Calculated properties

Calculations on Rb$_{3}$NdAc$_{2}$O$_{6}$ (space group C2/m, #12) with r2SCAN meta-GGA yield a Nd–O nearest-neighbor distance of 2.44 Å, an Ac–O nearest-neighbor distance of 2.54 Å and a Rb–O nearest-neighbor distance of 2.96 Å.